1. CsPuVI6 in P312, #149: HSE06 calculated least direct gap 2.56 eV
2. Ba2Au3InBi4 in P-4m2, #115: r²SCAN+rVV10 reflectance (450 nm) 50 %, reflectance (550 nm) 50 %, reflectance (633 nm) 53 %, reflectance (650 nm) 53 %
3. CoVO4 in C2/m, #12, at 300 K: r²SCAN+U lattice thermal conductivity (a) 21 W/(m K), lattice thermal conductivity (b) 28 W/(m K), lattice thermal conductivity (c) 16 W/(m K)
4. CdIn4As4S in R3m, #160, V_S, in the growth that favours it most: r²SCAN+rVV10 with HSE06 band edges (remark: further charges may be stable) formation energy with Fermi level at valence band top (charge +2) 1.28 eV, formation energy with Fermi level at valence band top (charge +1) 1.57 eV, formation energy with Fermi level at valence band top (charge 0) 1.22 eV